DFT results

formula	space group	functional	result
tantalum titanium carbide (Ta2TiC3)	P-3m1	DFT (PBEsol)	unit cell volume (6 atoms) 63.84 Å³; volume per atom 10.64 Å³
Fe2As	Pmmn	r2SCAN+rVV10	unit cell volume (6 atoms) 81.36 Å³; volume per atom 13.56 Å³
gold scandium oxide (AuScO2)	R-3m	MACE-MPA-0 (machine-learned potential)	unit cell volume (hexagonal axes, Z = 3) 171.0 Å³
half-Heusler ErPdSb	-	vdW-DF2	unit cell volume (12 atoms) 308.0 Å³
C22H28N2O6	P-1	r2SCAN+rVV10	unit cell volume (58 atoms) 498.8 Å³; volume per atom 8.600 Å³
lanthanum gallium germanide (La4Ga3Ge)	Pmm2	DFT (r2SCAN)	unit cell volume 222.8 Å³; number of atoms in the cell 8
Mg3Zn4Se7	R3m	DFT (r2SCAN)	unit cell volume (hexagonal axes) 1016 Å³; number of atoms in the cell 42
intermetallic Fe4CoGa	P4/mmm	PET-OMat-S (machine-learned potential)	unit cell volume (6 atoms) 70.84 Å³